First-principles data

Within DFT-PBEsol, Na2GeMoN4 (I-4) is found to have a calculated band gap of 1.72 eV.

Within MACE-MPA-0 (machine-learned potential), Sn₅MgS₆ (C2/m, #12) is found to have a volume of 24.2 Å³ per atom.

Within HSE06 with spin-orbit coupling where it matters, at 300 K, ordered Cd₀.₈Zn₀.₂S (R3m, #160) is found to have a density-of-states mass of the holes in HSE06 of 1.20 mₑ.

ordered Hf₀.₂₅Ti₀.₇₅N (Cmmm, #65) was studied in DFT (r2SCAN), where its mean on site force constant (Hf) equals 306 N/m, its mean on site force constant (Ti) equals 170 N/m and its mean on site force constant (N) equals 229 N/m.

The (0001) facet of Co₂FeSc (R-3m, #166) was studied in DFT (r2SCAN), where its surface energy equals 2.27 J/m².

Within DFT (r2SCAN), Rh₃Hf₂Mg (P4/mmm, #123) is found to have a states at the Fermi level of 0.47 per eV per atom.

Within DFT (r2SCAN), Am₃Ba₄O₁₀ (I4/mmm, #139) is found to have a net magnetic moment of 0.88 μB per atom.

Within DFT (LDA), TiZrAs₂Se₂ (Imm2, #44) is found to have a density of states within about 0.4 eV of the Fermi level of 0.235 states/eV per atom.

ZnSiAs2 (R3m) was studied in DFT (r2SCAN), where its nearest neighbours (Si–As) equals 2.28 Å and its nearest neighbours (Zn–As) equals 2.37 Å.

Within DFT (r2SCAN), magnesium scandium sulfide (Fd-3m, #227) (300 K) is found to have a frequency below which heat is carried in 100 nm grains (50%) of 76 cm-1 and a frequency below which heat is carried in 100 nm grains (90%) of 243 cm-1.

Within r2SCAN with HSE06 band edges, Mn on Mg's site in La2MgTiO6 (P21/c) (in the growth that favours it most) (remark: further charges may be stable) is found to have a formation energy with Fermi level at valence band top (charge +5) of -6.35 eV, a formation energy with Fermi level at valence band top (charge +3) of -5.67 eV, a formation energy with Fermi level at valence band top (charge +2) of -5.91 eV and a formation energy with Fermi level at valence band top (charge +1) of -3.11 eV.

Ga₂InTe₄ (Pm, #6) was studied in rev-vdW-DF2, where its calculated band gap equals 0.00 eV.

Within DFT (r2SCAN), GaCu₄P₁₀ (R3m, #160) is found to have a bulk modulus of 87 GPa.

Within r2SCAN+rVV10, a self-trapped electron in Cd2TeSe (P-4m2) (remark: no self-trapped carrier was found) is found to have a trapping energy of 0.00 eV.

alpha-tungsten carbide was studied in HSE06 with spin–orbit coupling, where its undoped Seebeck coefficient (a, 300 K) equals 1 μV/K, its undoped Seebeck coefficient (a, 600 K) equals 6 μV/K, its undoped Seebeck coefficient (a, 900 K) equals 14 μV/K, its undoped Seebeck coefficient (c, 300 K) equals 4 μV/K, its undoped Seebeck coefficient (c, 600 K) equals 8 μV/K and its undoped Seebeck coefficient (c, 900 K) equals 13 μV/K.

Ir₃Sc₄ (R-3m, #166) was studied in DFT-PBEsol (remark: without LO-TO splitting), where its highest zone-center phonon frequency equals 279 cm⁻¹.

Li replacing Ca in ordered Sr₀.₈Ca₀.₂O (I4/m, #87) was studied in r2SCAN with HSE06 band edges (remark: further charges may be stable), where its unpaired electrons (charge 0) equals 1 and its unpaired electrons (charge -1) equals 0.00.

alpha-silver aluminate (ε_biax = +1.6% in the (0001) plane, all other strains zero) was studied in DFT (r2SCAN), where its mean distance to the nearest neighbour equals 1.981 Å, its shortest distance from O to its first shell of neighbours equals 1.936 Å and its longest distance from O to its first shell of neighbours equals 2.117 Å.

Within DFT (r2SCAN), Fe₂ZrScSi₂C (Cm, #8) is found to have a nearest neighbours (Fe–C) of 1.76 Å, a nearest neighbours (Fe–Si) of 2.23 Å, a nearest neighbours (Zr–C) of 2.43 Å and a nearest neighbours (Sc–C) of 2.44 Å.

Au3TaSe4 (P-43m) was studied in r2SCAN+rVV10, where its bulk modulus equals 35 GPa.

PbNi₂V (P2₁/m, #11) was studied in DFT-PBEsol, where its volume equals 14.6 Å³ per atom.

Within DFT (r2SCAN), Ce₂PS (I4₁/amd, #141) is found to have a field gradient Vzz (P) of -0.53 ×10²¹ V/m², a field gradient's asymmetry (P) of 0.00, a field gradient Vzz (S) of 0.43 ×10²¹ V/m², a field gradient's asymmetry (S) of 0.00, a quadrupole coupling size (S) of 0.716 MHz and a highest NQR line (S) of 0.358 MHz.

RuY (Pm-3m, #221) (-2.25% uniaxial deformation along [111]) was studied in SevenNet-l3i5 (machine-learned potential), where its volume equals 19.8 Å³ per atom.

Within DFT (r2SCAN), Co₅Nb₃B₂ (P4/mbm, #127) is found to have a resistivity times mean free path along worst axis of 30.5 ×10⁻¹⁶ Ω m² and a spin polarisation of current of 76 %.

Within r2SCAN+rVV10, BaPdSb (P-6m2) is found to have a unscreened plasma energy of free electrons of 4.19 eV, a least unscreened plasma energy over polarisations of 1.50 eV, a lowest plasmon of 1.58 eV, a width of clear window above plasmon of 0.00 eV, a plasmonic quality −ε1/ε2 at 633 nm of 0.15 and a sunlight absorbed by an opaque piece of 51 %.

Within hybrid DFT (HSE06), Cs2PuO2Br4 (C2/m) is found to have a calculated band gap of 2.06 eV.

melt-quenched amorphous Sn₀.₄₂Zn₀.₄Ga₀.₁₈O₁.₅₁ was studied in DFT (r2SCAN) (remark: a learned potential made the glass), where its static dielectric constant equals 14.676.

Er₂SrS₄ (Pnma, #62) was studied in DFT (r2SCAN), where its strongest infrared line equals 189 cm-1, its strongest infrared line's intensity equals 1123 km/mol, its total infrared intensity equals 3187 km/mol and its highest polar longitudinal frequency equals 354 cm-1.

chalcopyrite MgSiN2 (I-42d) (+4.5% uniaxial strain along [110], other dimensions held) was studied in GAM, where its energy relative to the unstrained cell equals 19.45 meV/atom and its uniaxial stress, positive in tension equals 12.83 GPa.

Within DFT (r2SCAN), Cu3Au5 (P4/mmm) is found to have a reflectance (450 nm) of 49 %, a reflectance (550 nm) of 60 %, a reflectance (633 nm) of 70 % and a reflectance (650 nm) of 73 %.

GaCuTlF₆ (C2, #5) was studied in r2SCAN+U, where its sizes of spin moments (with spin-orbit coupling, Cu) equals 0.81 μB and its net spin moment (with spin-orbit coupling) equals 1.00 μB per formula unit.

O replacing P in Ga₄HgP₄Se (R3m, #160) (site 3a: 0 0 0.05) was studied in r2SCAN with HSE06 band edges, where its transition level above valence band (+1/-1) equals 0.67 eV and its transition level below conduction band (+1/-1) equals 0.97 eV.